Simulation summary

In3RbI4 [#65] by SevenNet-0 (machine-learned potential) → volume of the unit cell (16 atoms) 762.0 Å³
gallium(II) iodide (GaI2) [#12] by r²SCAN+rVV10 → volume of the unit cell (12 atoms) 488.5 Å³
Ge5SiN8 [I-4] by MACE-MPA-0 (machine-learned potential) → volume of the unit cell (28 atoms) 320.1 Å³
potassium hydrogen difluoride (KHF2) [#140] by SevenNet-0 (machine-learned potential) → volume of the unit cell (16 atoms) 226.6 Å³, volume per atom 14.16 Å³